Computed values

Calculations on a-SiO₂-Y₂O₃-P₂O₅ (molar ratio 79.5:13.9:6.6) with r²SCAN+rVV10 (remark: a learned potential made the glass) yield an electronic dielectric constant of 2.49 and a static dielectric constant of 6.43.

Calculations on a (112̄0)-oriented film of LiBr (t ≈ 8 Å, outermost Br atoms replaced with Cl) with PBEsol yield a mean distance to the nearest neighbour of 2.336 Å, a height between the outermost atoms of 5.869 Å and a distance from a replaced site to the nearest atom of the rest of the film of 2.272 Å.